crystal  symmetry  functional  result
t-sodium thioantimonate  -  DFT (r2SCAN)  volume of the unit cell (Z = 2) 373.1 Å³
YNi₂Si₂  I4/mmm, #139  PET-OMat-S (machine-learned potential)  volume of the unit cell (10 atoms) 149.3 Å³
La2CuAl3  Cm  r2SCAN+SOC  volume of the unit cell (12 atoms) 272.2 Å³
Si3GeP4SeO  P1  DFT-PBE  volume of the unit cell 207.8 Å³; number of atoms in the cell 10
CaCSbF  C2/m, #12  DFT (r2SCAN)  volume of the unit cell 2809 Å³; number of atoms in the cell 144
SrAg₂S₂  I4/mmm, #139  DFT-PBEsol  volume of the unit cell (10 atoms) 204.8 Å³
MgRuSb  P4/nmm  r2SCAN+rVV10  volume of the unit cell (Z = 2) 116.1 Å³
Mg22Ti6O27  Cmmm  DFT (r2SCAN)  volume of the unit cell (Z = 2) 1044 Å³
Fr₄NaLi₃Te₄  I4̄2m, #121  PET-MAD-S 1.6 (machine-learned potential)  volume of the unit cell 904.6 Å³; number of formula units Z 2
Ca₂Li₂SeTeF₂  P4mm, #99  HISS  volume of the unit cell 147.9 Å³; number of atoms in the cell 8
NbW3Co2Ni2Ge4  Pm  hybrid DFT (HSE06)  volume of the unit cell 160.5 Å³; number of atoms in the cell 12; volume per atom 13.37 Å³
MoPd₇  I4/mmm, #139  DFT-PBEsol  volume of the unit cell 233.0 Å³; number of formula units Z 2
AuAgLi2  Fm-3m  DFT-PBEsol  volume of the unit cell (16 atoms) 232.8 Å³
Ca₂LaNi₂Pt₇  R3̄m, #166  DFT (r2SCAN)  volume of the unit cell (hexagonal axes) 639.7 Å³; number of formula units Z 3
MgSnN₂ (magnesium tin nitride)  P3m1, #156  DFT-PBEsol  volume of the unit cell (Z = 1) 56.00 Å³; volume per atom 14.00 Å³
TiMo2Ge2  P4/mbm  PET-MAD-S 1.6 (machine-learned potential)  volume of the unit cell (10 atoms) 152.9 Å³
tetragonal barium carbide  -  r2SCANh  volume of the unit cell 138.5 Å³; number of atoms in the cell 6; volume per atom 23.08 Å³
La2O2Te  I4/mmm  hybrid DFT (HSE06)  volume of the unit cell (Z = 2) 223.0 Å³
Sc₂GeTe₄  C2/m, #12  MACE-MPA-0 (machine-learned potential)  volume of the unit cell 419.0 Å³; number of formula units Z 2
BaMg₅Pt₂  Immm, #71  SevenNet-l3i5 (machine-learned potential)  volume of the unit cell (16 atoms) 386.8 Å³; volume per atom 24.17 Å³
Ni7ZnP2  I4/mmm  DFT (r2SCAN)  volume of the unit cell 227.6 Å³; number of formula units Z 2
Rb₂PaUTe₄  P2/m, #10  r2SCAN+rVV10  volume of the unit cell 301.4 Å³; number of atoms in the cell 8
Cd₂Zn₂S₃Te  P3m1, #156  Stillinger-Weber (force field)  volume of the unit cell 193.5 Å³; number of formula units Z 1
VNi₂Te₆  C2/m, #12  r2SCAN+D3(BJ)  volume of the unit cell 450.0 Å³; number of formula units Z 2; volume per atom 25.00 Å³
Rb₂BaMo₂O₈  R3̄m, #166  DFT (r2SCAN)  volume of the unit cell (hexagonal axes) 709.0 Å³; number of atoms in the cell 39; volume per atom 18.18 Å³
VPd3  I4/mmm  SevenNet-l3i5 (machine-learned potential)  volume of the unit cell (16 atoms) 237.2 Å³
La₂H₂Te₂SeS  Pm, #6  DFT-PBEsol  volume of the unit cell 204.7 Å³; number of atoms in the cell 8
La₂CrO₄  I4/mmm, #139  DFT-PBE  volume of the unit cell (14 atoms) 188.9 Å³; volume per atom 13.49 Å³
Mg₃Ga₂Se₆  R3, #146  r2SCAN+rVV10  volume of the unit cell (hexagonal axes, Z = 3) 859.6 Å³; volume per atom 26.05 Å³
CoAsO4  Pnc2  r2SCAN+rVV10  volume of the unit cell (Z = 2) 105.0 Å³
delafossite LaCuO₂  R3̄m, #166  SevenNet-l3i5 (machine-learned potential)  volume of the unit cell (hexagonal axes, Z = 3) 220.0 Å³; volume per atom 18.33 Å³
Ga₄N₃P  I4̄2m, #121  MACE-MPA-0 (machine-learned potential)  volume of the unit cell 219.4 Å³; number of atoms in the cell 16